Simulation summary

- Al2Ru in No. 139: PBEsol unit-cell volume 82.09 Å³, number of formula units Z 2
- InAg2Ti2 in No. 139: r2SCAN volume of the conventional unit cell (10 atoms) 180.5 Å³
- SnRh4Sc5 in No. 123: r2SCAN unit cell volume 178.3 Å³, number of formula units Z 1
- GdNaGe28Se6S24 in No. 2: r2SCAN unit cell volume (60 atoms) 1427 Å³
- fluorite HfO2: PBEsol (remark: doubtful) conventional cell volume 126.5 Å³, number of atoms in the cell 12
- Co3Pd2Mn in No. 12: HSE06 unit cell volume 167.7 Å³, number of formula units Z 2
- Cu2S3 in No. 166: LDA unit cell volume (hexagonal axes) 212.6 Å³, number of formula units Z 3
- InGa3Al4Sb8 in R3m: PBEsol conventional cell volume (hexagonal axes) 1426 Å³, number of atoms in the cell 48